DFT results

Q: What does LDA give for rhombohedral Ga in R3̄m?
A: The unit-cell volume (hexagonal axes, 36 atoms) is 760.9 Å³.

Q: What does r²SCAN+rVV10 give for AlSbO4 in P-421m?
A: The unit cell volume is 121.9 Å³ and the number of atoms in the cell is 12.

Task: estimate the r²SCAN+U+rVV10 result for orthorhombic CuO₅TiZr in P2₁2₁2₁.
Answer: unit cell volume (32 atoms) 351.7 Å³

Q: What does revTPSS give for Sr2CaAg3 in P4/mmm?
A: The cell volume V (Z = 1) is 166.0 Å³.

Q: What does HSE06 give for trigonal AlCl₆MgTl in P312?
A: The unit-cell volume is 251.5 Å³ and the number of atoms in the cell is 9.

Q: What does PBEsol give for monoclinic CSi₂ in C2/m?
A: The volume of the unit cell is 157.9 Å³, the number of atoms in the cell is 12 and the volume per atom is 13.16 Å³.

Task: estimate the r²SCAN+SOC result for trigonal C₄MoSi₂Ta in P3m1.
Answer: unit cell volume (8 atoms) 95.70 Å³ and volume per atom 11.96 Å³

Q: What does r2SCAN give for tetragonal BrLuO in P4/nmm?
A: The unit cell volume (6 atoms) is 121.5 Å³.

Task: estimate the GFN1-xTB (tight binding) result for diamond-cubic Ge in Fd3̄m.
Answer: unit cell volume 195.0 Å³ and number of atoms in the cell 8

Q: What does r²SCAN+U give for Li3Cr2VO6 in C2/m?
A: The unit-cell volume is 211.2 Å³ and the number of formula units Z is 2.

Task: estimate the r2SCAN result for rhombohedral Al₃GeSr₂ in R3̄m.
Answer: conventional cell volume (hexagonal axes) 412.0 Å³ and number of formula units Z 3

Task: estimate the r²SCAN+rVV10 result for NaCl-type AsSn.
Answer: cell volume V 187.6 Å³ and number of formula units Z 4

Task: estimate the r2SCAN result for orthorhombic BaS₃V in F222.
Answer: cell volume V 1880 Å³ and number of atoms in the cell 80

Q: What does PBEsol give for orthorhombic Ag₃Au₃In₂ in Pmm2?
A: The unit-cell volume (8 atoms) is 145.2 Å³ and the volume per atom is 18.16 Å³.

Task: estimate the PBEsol result for rhombohedral ordered ZnS₀.₂Te₀.₈ in R3m.
Answer: unit-cell volume (hexagonal axes, 30 atoms) 784.7 Å³ and volume per atom 26.16 Å³

Q: What does r2SCAN give for trigonal Ba₃O₉Sc₂U in P3̄m1?
A: The cell volume V is 224.2 Å³, the number of formula units Z is 1 and the volume per atom is 14.95 Å³.

Q: What does PBEsol give for Al5As2Sb3 in R-3m?
A: The conventional cell volume (hexagonal axes) is 629.3 Å³ and the number of atoms in the cell is 30.

Task: estimate the PET-MAD-S 1.6 (machine-learned potential) result for orthorhombic Ba₂MgSe₃ in Immm.
Answer: conventional cell volume 371.2 Å³, number of formula units Z 2 and volume per atom 30.93 Å³

Task: estimate the MS-PBEl result for orthorhombic EuGe₆Pt₂Sr in Amm2.
Answer: unit cell volume 405.1 Å³ and number of atoms in the cell 20

Task: estimate the r²SCAN+D3(BJ) result for monoclinic Bi₂PTe₃ in Cm.
Answer: unit cell volume (48 atoms) 1534 Å³ and volume per atom 31.96 Å³

Q: What does r2SCAN give for ThMg35B72 in P6/mmm?
A: The conventional cell volume (Z = 1) is 1049 Å³ and the volume per atom is 9.710 Å³.

Q: What does r2SCAN give for trigonal Au₂In₂Ni in P3̄m1?
A: The volume of the unit cell is 96.90 Å³ and the number of formula units Z is 1.

Task: estimate the GFN1-xTB (tight binding) result for Pt3S8 in R-3.
Answer: volume of the unit cell (hexagonal axes) 592.3 Å³ and number of atoms in the cell 33

Q: What does r²SCAN+U give for Mg4Ni2TcO8 in Pmmn?
A: The conventional cell volume (Z = 2) is 301.8 Å³ and the volume per atom is 10.06 Å³.